Computed values

| Formula | Space group | System | Theory | Remark | Result |
|---|---|---|---|---|---|
| EuTc₂O₈ | P3̄m1 | - | HSE06 | - | calculated least direct gap 0.45 eV |
| Hf₃GeC₂ | P6₃/mmc | - | r2SCAN | - | shear modulus 130 GPa; Young's modulus 316 GPa; Poisson ratio 0.22; density 11.9 g/cm³; hydrostatic bulk modulus 185 GPa; universal anisotropy index 0.02 |
| Sc₃GaO₆ | R3̄ | (101̄1) surface plane, terminated by a half layer of Sc over O and ScO₂, from the bulk band edges | HSE06 | - | surface electron affinity 0.4 eV |
| BaBiCuS₂Se | Cmcm | - | PBEsol | - | mean electron effective mass 0.30 electron masses |
| monoclinic HfO2 | P21/c | S on O's site next to Sc on Hf's site | HSE06 | the host may rearrange around S_O–Sc_Hf(+7); S_O–Sc_Hf(+7) may not be converged; a level of S_O–Sc_Hf may be missing | metastable transition level above valence band (+7/+6) 1.59 eV; metastable transition level below conduction band (+7/+6) 4.10 eV |
| Sc₆Ge₂SbSe₃ | C2/m | - | r2SCAN | - | plasma frequency 3.06 eV; rms Fermi velocity 6.05 ×10⁵ m/s; resistivity times mean free path 32.8 ×10⁻¹⁶ Ω m²; lowest plasma frequency 2.67 eV; highest plasma frequency 3.35 eV; resistivity times mean free path along best axis 28.0 ×10⁻¹⁶ Ω m² |
| Mg₂RhTe | Cmcm | - | r2SCAN | - | volume 21 Å³ per atom |
| YCo₂Sn | Fm3̄m | - | r2SCAN | - | lowest optical phonon at the zone centre (negative if imaginary) 139.9 cm⁻¹ |
| Co(OH)Cl | P6₃mc | - | r2SCAN+U+rVV10 | - | mean electron effective mass 30.00 electron masses |
| ZnNiFe4O8 | R3m | - | r2SCAN+U and HSE06 | - | elastic constant (C11) 310 GPa; elastic constant (C12) 141 GPa; elastic constant (C13) 130 GPa; elastic constant (C33) 295 GPa; elastic constant (C44) 63.3 GPa; elastic constant (C14) 15.1 GPa |
| Sr₂AgGeSi₂ | Fmmm | - | r2SCAN | - | absorption of a small sphere in water (400 to 700 nm) 11 μm²/μm³; absorption of a small sphere in water (700 to 1350 nm) 5.3 μm²/μm³ |
| Sr₂BiV₃O₁₁ | P1̄ | N on the O site (N_O), Wyck. 2i, x/a = 0.47, y/b = 0.66, z/c = 0.41 | r2SCAN with HSE06 band edges | - | transition level above valence band (+3/+2) 0.88 eV; transition level below conduction band (+3/+2) 3.16 eV; transition level above valence band (+2/+1) 1.50 eV; transition level below conduction band (+2/+1) 2.54 eV; transition level above valence band (+1/-1) 1.77 eV; transition level below conduction band (+1/-1) 2.27 eV |